First-principles data

| Crystal | Space group | Method | Unit cell volume [Å³] | Number of atoms in the cell |
|---|---|---|---|---|
| VIr₂Ni₂ | C2/m | optB88-vdW | 128.3 | 10 |